{"formula": "monoclinic Ba₄SnTeI₂", "sg": "P2/m", "xc": "r2SCAN+rVV10", "interband ε2 (3 eV)": 3.9, "interband ε2 (5 eV)": 4.5}